At the r2SCAN+rVV10 level, salesite Cu(IO3)(OH) shows a net magnetic moment of 0.00 μB per formula unit.

At the GGA-PBE level, CrTiCl8 in F-43m shows a total magnetic moment of 2.0 μB/formula unit.